Calculated properties

When Sc$_{5}$Ir$_{4}$Al (space group P4/mmm) is calculated with DFT-r2SCAN, the net spin moment (with spin-orbit coupling) is 0.24 μB per formula unit.